Computed values

When NiYCaSe₃ (C2/m) is calculated with r2SCAN meta-GGA, the unit cell volume (24 atoms) is 552.7 Å³ and the volume per atom is 23.03 Å³.
When HfCr₂TlO₈ (P2/c) is calculated with r2SCAN+U, the unit cell volume is 410.4 Å³, the number of formula units Z is 2 and the volume per atom is 17.10 Å³.
We ran r2SCAN meta-GGA on InPO₄ (indium phosphate) (F4̄3m) and found that its unit cell volume (Z = 4) is 536.2 Å³ and its volume per atom is 22.34 Å³.
When CoMn₂Ge (F4̄3m) is calculated with PET-OMat-S (machine-learned potential), the unit cell volume (Z = 4) is 188.2 Å³.
We ran TPSS on D022 vanadium trialuminide and found that its unit cell volume is 115.9 Å³ and its number of formula units Z is 2.
When MoNi2Al (Fm-3m) is calculated with WC, the unit cell volume is 201.5 Å³ and the number of formula units Z is 4.
When V₂In₂O₇ (C2/m) is calculated with r2SCANh, the unit cell volume is 290.6 Å³, the number of atoms in the cell is 22 and the volume per atom is 13.21 Å³.
When SrSnO₃ (strontium stannate) (Imma) is calculated with PBE+D3(BJ), the unit cell volume is 276.5 Å³ and the number of atoms in the cell is 20.
When Y8RuCu2 (C2/m) is calculated with DFT (PBEsol), the unit cell volume is 541.8 Å³ and the number of formula units Z is 2.
When Pt₃Mg₂As (R3̄m) is calculated with r2SCAN meta-GGA, the unit cell volume (hexagonal axes, 18 atoms) is 301.5 Å³.
We ran PET-OMat-S (machine-learned potential) on BiScS₂ (C2/c) and found that its unit cell volume (Z = 4) is 400.8 Å³ and its volume per atom is 25.05 Å³.
When Li₂Ce₂O₂TeS (Imma) is calculated with MACE-MPA-0 (machine-learned potential), the unit cell volume (Z = 4) is 603.1 Å³.
We ran r2SCAN meta-GGA on PtAgO₃ (R3̄) and found that its unit cell volume (hexagonal axes, 30 atoms) is 379.2 Å³ and its volume per atom is 12.64 Å³.
When SnGeB₄O₆F₄ (Cm) is calculated with rev-vdW-DF2, the unit cell volume is 325.5 Å³ and the number of formula units Z is 2.
We ran SevenNet-l3i5 (machine-learned potential) on SnGa₂NiAg₂La₃ (Amm2) and found that its unit cell volume (Z = 2) is 433.1 Å³.
We ran MACE-MPA-0+D3(BJ) (machine-learned potential) on Al₂GaLaO₆ (P1̄) and found that its unit cell volume is 248.5 Å³ and its number of formula units Z is 2.